Computed values

Formula, Space group, System, Method, Remark, Result
monoclinic ZrO2, P21/c, Ca on Zr's site next to Sc on Zr's site, HSE06, -, metastable transition level ε(-2/-3) measured from the VBM 1.31 eV; metastable transition level ε(-2/-3) measured down from the CBM 3.90 eV
sapphire (Al2O3), -, N_O–Cu_i, r²SCAN, the host may rearrange around N_O–Cu_i(-2), metastable transition level ε(-1/-2) measured from the VBM 6.33 eV